Within r2SCAN+U, TlFeI3 (thallium iron iodide) (Pnma) is found to have a maximum local moment m_max of 3.63 μB, a magnetic polarization J of 0.00 T and an E(lowest non-FM order) − E(FM) of -2 meV per magnetic atom.
In the lab, CrS (C2/c) shows an ordered moment of 3.4 μB (monoclinic, for Cr, neutron diffraction). CrS (chromium sulfide) (C2/c) was studied in hybrid DFT (HSE06), where its maximum local moment m_max equals 3.41 μB and its magnetic polarization J equals 0.00 T.
Within DFT (r2SCAN), TlMn7O12 (thallium manganese oxide) (Im-3) is found to have a maximum local moment m_max of 3.32 μB, a magnetic polarization J of 1.50 T and an absolute spin polarisation at the Fermi level of 100 %.
Fe4O5 (iron oxide) (Cmcm) was studied in r2SCAN+U (remark: the magnetic order is undecided), where its maximum local moment m_max equals 3.89 μB and its magnetic polarization J equals 0.00 T.
Experimentally, MnF2 (P42/mnm) has an ordered moment of 5 μB (rutile, for Mn). Within DFT-PBE, rutile MnF2 is found to have a maximum local moment m_max of 4.17 μB, a magnetic polarization J of 0.00 T and an E(lowest non-FM order) − E(FM) of -51 meV per magnetic atom.
the Gd-Ru-Pb compound GdRuPb (P-62m) was studied in DFT (r2SCAN), where its maximum local moment m_max equals 7.13 μB, its magnetic polarization J equals 1.23 T and its absolute spin polarisation at the Fermi level equals 13 %.
cubic Laves phase Ni2Pu was studied in DFT-PBE, where its maximum local moment m_max equals 4.74 μB, its magnetic polarization J equals 1.31 T, its absolute spin polarisation at the Fermi level equals 83 % and its E(lowest non-FM order) − E(FM) equals 25 meV per magnetic atom.
Within DFT (r2SCAN), Cs2MnSnCl6 (cesium manganese tin chloride) (Fm-3m) is found to have a maximum local moment m_max of 4.41 μB, a magnetic polarization J of 0.00 T and an E(lowest non-FM order) − E(FM) of -9 meV per magnetic atom.